Calculated properties

Within rev-vdW-DF2, GaIn3N2Sb2 in Pm is found to have a volume of the conventional unit cell of 171.2 Å³, a number of formula units Z of 1 and a volume per atom of 21.40 Å³.
Within optB88-vdW, Cd3F2Cl4 in I4/mmm is found to have a conventional cell volume of 502.8 Å³ and a number of formula units Z of 2.
AgCu3O2 in R-3m was studied in MACE-MPA-0 (machine-learned potential), where its unit cell volume (hexagonal axes, 18 atoms) equals 261.7 Å³ and its volume per atom equals 14.54 Å³.
PbCd2Se3 in P3m1 was studied in r²SCAN, where its volume of the conventional unit cell equals 385.0 Å³, its number of formula units Z equals 2 and its volume per atom equals 32.09 Å³.